Calculated properties

- InMo on top of a-HfO2: r2SCAN (remark: a learned potential made the glass; this method failed a lab check: effective work function on HfO₂) effective work function of the metal on the dielectric 4.010 eV
- crystalline Zr3NbN4 on top of a-HfO2, interfacial oxygen 7 nm⁻²: r2SCAN (remark: a learned potential made the glass; this method failed its lab check) effective work function of the metal on the dielectric 4.591 eV